Computed values

When Na3AgBr3I (space group Cm) is calculated with DFT (PBEsol), the conventional cell volume (Z = 2) is 559.2 Å³.
When NaSrHfTaO6 (space group P21) is calculated with HSE06 hybrid DFT, the volume of the conventional unit cell (Z = 2) is 256.6 Å³ and the volume per atom is 12.83 Å³.
When GeSi2O6 (space group C2) is calculated with SevenNet-0 (machine-learned potential), the unit cell volume (Z = 2) is 246.6 Å³.
We ran SevenNet-0+D3(BJ) (machine-learned potential) on columbite MgNb2O6 and found that its unit-cell volume (Z = 4) is 416.6 Å³.
We ran r²SCAN+rVV10 on AgMgBeAlTe4 (space group I-4) and found that its cell volume V (Z = 2) is 459.8 Å³ and its volume per atom is 28.74 Å³.
We ran EAM (force field) on AuAl8 (space group I4/mmm) and found that its cell volume V (18 atoms) is 301.3 Å³ and its volume per atom is 16.74 Å³.
When Mo2Pd2NiSi4 (space group P3m1) is calculated with DFT (PBEsol), the unit cell volume (9 atoms) is 138.0 Å³ and the volume per atom is 15.33 Å³.
We ran r2SCAN meta-GGA on BiInTe2 (space group R3m) and found that its unit cell volume (hexagonal axes) is 427.6 Å³ and its number of formula units Z is 3.
We ran r2SCAN meta-GGA on SnV16S24 (space group P-1) and found that its unit cell volume (Z = 1) is 730.6 Å³.
We ran r2SCAN meta-GGA on Sr3YFeN4 (space group P21/m) and found that its volume of the conventional unit cell is 1301 Å³ and its number of formula units Z is 8.
We ran DFT (PBE) on GaAlN2 (space group P4/mmm) and found that its volume of the unit cell is 36.37 Å³ and its number of formula units Z is 1.
We ran PET-OMat-S (machine-learned potential) on In2GaN2Sb (space group Imm2) and found that its cell volume V (12 atoms) is 234.2 Å³ and its volume per atom is 19.51 Å³.
When La2NiIn5Ga5 (space group I-4m2) is calculated with SevenNet-0 (machine-learned potential), the unit cell volume is 618.6 Å³, the number of formula units Z is 2 and the volume per atom is 23.79 Å³.
We ran r2SCAN meta-GGA on Ca5Al2Sb6 (space group Pbam) and found that its cell volume is 762.8 Å³ and its number of formula units Z is 2.
When GdRh3 (space group Pm-3m) is calculated with r2SCAN meta-GGA, the unit cell volume is 65.60 Å³, the number of atoms in the cell is 4 and the volume per atom is 16.40 Å³.
We ran DFT (PBE) on YTiZr2 (space group P3m1) and found that its unit cell volume is 284.6 Å³ and its number of atoms in the cell is 12.
We ran rev-vdW-DF2 on Pb3P2As4Cl4 (space group P3m1) and found that its cell volume is 347.6 Å³ and its number of atoms in the cell is 13.
When HgTe (space group P42/mnm) is calculated with Stillinger-Weber (force field), the unit cell volume is 290.7 Å³ and the number of atoms in the cell is 8.
When ordered Si0.3Ge0.7 (space group R3m) is calculated with Tersoff (force field), the unit cell volume (hexagonal axes) is 654.0 Å³ and the number of atoms in the cell is 30.
We ran DFT (PBEsol) on Sn5S3Te2 (space group R-3m) and found that its cell volume V (hexagonal axes) is 791.8 Å³ and its number of formula units Z is 3.
We ran SevenNet-l3i5 (machine-learned potential) on BaAuP (space group I-4m2) and found that its unit cell volume is 318.7 Å³ and its number of formula units Z is 4.
We ran LAK on In2SeBr4 (space group I4/mmm) and found that its cell volume V (Z = 2) is 518.9 Å³.
When Hf2Si2PI (space group P4mm) is calculated with revPBE, the cell volume (6 atoms) is 125.3 Å³ and the volume per atom is 20.89 Å³.
We ran DFT (PBEsol) on Zr2MoSi6 (space group C222) and found that its volume of the conventional unit cell is 272.5 Å³ and its number of atoms in the cell is 18.
When Ge2P3N (space group P21) is calculated with DFT-LDA, the cell volume (Z = 2) is 188.2 Å³.
When YScCSe (space group P63mc) is calculated with r2SCAN meta-GGA, the cell volume is 146.7 Å³ and the number of atoms in the cell is 8.
We ran DFT (PBEsol) on Ta2MoIr3 (space group Pmc21) and found that its volume of the unit cell is 183.3 Å³ and its number of atoms in the cell is 12.
We ran r²SCAN+U+rVV10 on K2CrCl6 (space group Fm-3m) and found that its volume of the unit cell (Z = 4) is 878.4 Å³.
We ran WC on CuO2 (space group Fd-3m) (remark: doubtful: the run may have ended in a false, metastable or unconverged electronic or spin state) and found that its volume of the conventional unit cell is 528.2 Å³ and its number of formula units Z is 16.
When K2TlAsI6 (space group R3) is calculated with r²SCAN+D4, the unit cell volume (hexagonal axes, Z = 3) is 1300 Å³.
When ordered Hg0.25Zn0.75O (space group Pmn21) is calculated with HSE06 hybrid DFT, the cell volume (16 atoms) is 210.4 Å³ and the volume per atom is 13.15 Å³.
When ordered Hf0.5Zr0.5O2 (space group P-4m2) is calculated with AM05, the conventional cell volume (6 atoms) is 66.37 Å³ and the volume per atom is 11.06 Å³.